TaNbPt2Pd8 (C2/m, No. 12), +4.5% strain along [100], no Poisson relaxation
functional: DFT-HSE06
calculated band gap: 0.00 eV

VCl3, sheet
functional: DFT-HSE06
remark: doubtful: the cells may be in different spin or electronic states, so their differences needn't come from the stated change
calculated band gap: 2.62 eV

C17H14CuN5S (P-1, No. 2)
functional: DFT-HSE06
calculated band gap: 2.84 eV

InCrNbO7 (Pca2_1, No. 29)
functional: DD-r²SCANH with spin-orbit coupling
calculated band gap: 3.88 eV

Cs2HfBr5I (I4mm, No. 107)
functional: DFT-HSE06
calculated band gap: 3.82 eV

Y2CoInC (P4/mmm, No. 123)
functional: DFT-r2SCAN
calculated band gap: 0.00 eV

Ca2CdO2I2 (C2/m, No. 12)
functional: DFT (LDA)
calculated band gap: 2.74 eV

C18H28MnN6O2S2 (P-1)
functional: r²SCAN+rVV10
calculated band gap: 2.29 eV

NiCuAl (Imm2, No. 44)
functional: PBEsol+DMFT
calculated band gap: 0.00 eV

Ca3BBiO3 (P6_3/mmc, No. 194), with the lattice vectors of Ca3BSbO3
functional: RS-DDH
calculated band gap: 3.01 eV

As2S5 (Fdd2, No. 43)
functional: r²SCAN+rVV10
calculated band gap: 2.02 eV
observed: As2S5 (amorphous): optical gap = 2.2 eV (optical absorption edge)

AlSn2Ge2TaO12 (Cmm2, No. 35)
functional: DFT-r2SCAN
calculated band gap: 2.55 eV

BaPbCl4(101) surface (P4/mmm, No. 123), film thickness 12.2 Å
functional: rSCAN
calculated band gap: 3.70 eV

LaMo2Ge2C (P4/mmm, No. 123)
functional: DFT-r2SCAN
calculated band gap: 0.00 eV

LiUHfS4 (Imma, No. 74)
functional: DFT-HSE06
calculated band gap: 0.00 eV

MgNiPdO4 (P2/m, No. 10)
functional: r²SCAN+U
calculated band gap: 1.99 eV

Tc4Os4CN (P-6m2)
functional: DFT-PBEsol
calculated band gap: 0.00 eV

Pt3Au2Ga2 (R-3m, No. 166)
functional: DFT-r2SCAN
calculated band gap: 0.00 eV

SnTiTe4 (P2/m), at 1.5 GPa
functional: r²SCAN+D3(BJ)
calculated band gap: 0.00 eV

K2SrVB5O12 (P2_1, No. 4)
functional: DFT-r2SCAN
calculated band gap: 4.39 eV

SrZnCdF6 (P312), -1% biaxial strain in the (0001) plane
functional: DFT (LDA)
calculated band gap: 4.01 eV

KAuH2S2 (Pm, No. 6), with the lattice vectors of RbAuH2S2
functional: HSE06@PBE
calculated band gap: 2.16 eV

Mn(H2SO4)2(HSO4)2 (P2_1/c, No. 14)
functional: DFT-HSE06
calculated band gap: 6.49 eV

Sr2Pd6GaAs (R-3m)
functional: DFT-r2SCAN
calculated band gap: 0.00 eV